Simulation summary

## Se3S2 (Cc)
r²SCAN results
remark: signs depend on the cell's orientation
second-order NLO tensor element d11: 34.6 pm/V
second-order NLO tensor element d13: -11.0 pm/V
second-order NLO tensor element d33: -9.97 pm/V
second-order NLO tensor element d31: 7.44 pm/V
second-order NLO tensor element d12: 5.22 pm/V
second-order NLO tensor element d32: 3.10 pm/V

## barium sulfite (BaSO3) (Pm)
r²SCAN results
remark: signs depend on the cell's orientation
second-order NLO tensor element d11: -1.39 pm/V
second-order NLO tensor element d12: 0.98 pm/V
second-order NLO tensor element d13: -0.59 pm/V
second-order NLO tensor element d31: 0.23 pm/V
second-order NLO tensor element d32: -0.19 pm/V
second-order NLO tensor element d33: -0.02 pm/V

## BiV3O9 (C222_1)
r²SCAN results
remark: signs depend on the cell's orientation
second-order NLO tensor element d14: -1.05 pm/V

## Ca2GeSiN4 (I-4)
r²SCAN results
remark: signs depend on the cell's orientation
second-order NLO tensor element d14: 7.19 pm/V
second-order NLO tensor element d31: -2.12 pm/V

## rubidium difluoroiodate (RbIO2F2) (Pca2_1)
r²SCAN results
remark: signs depend on the cell's orientation
second-order NLO tensor element d33: -5.21 pm/V
second-order NLO tensor element d32: -0.70 pm/V
second-order NLO tensor element d31: -0.10 pm/V

## zinc-blende gallium arsenide
r²SCAN results
remark: signs depend on the cell's orientation
second-order NLO tensor element d14: 112 pm/V

## Zn2SnSiN4 (I-4)
r²SCAN results
remark: signs depend on the cell's orientation
second-order NLO tensor element d31: -4.92 pm/V
second-order NLO tensor element d14: -3.22 pm/V

## RbIO3 (R3m)
r²SCAN results
remark: signs depend on the cell's orientation
second-order NLO tensor element d31: 6.78 pm/V
second-order NLO tensor element d33: 6.69 pm/V
second-order NLO tensor element d22: -4.10 pm/V

## barium tetragermanate-type BaSi4O9 (P321)
r²SCAN results
remark: signs depend on the cell's orientation
second-order NLO tensor element d11: -0.44 pm/V

## Zn4B6O12Te (I-43m)
r²SCAN results
remark: signs depend on the cell's orientation
second-order NLO tensor element d14: 0.91 pm/V

## Bi3GaO6 (Cmc21)
r²SCAN results
remark: signs depend on the cell's orientation
second-order NLO tensor element d31: 5.70 pm/V
second-order NLO tensor element d32: 5.48 pm/V
second-order NLO tensor element d33: -1.30 pm/V

## ScInS3 (Cmc2_1)
r²SCAN results
remark: signs depend on the cell's orientation
second-order NLO tensor element d31: 17.3 pm/V
second-order NLO tensor element d33: -17.0 pm/V
second-order NLO tensor element d32: 4.10 pm/V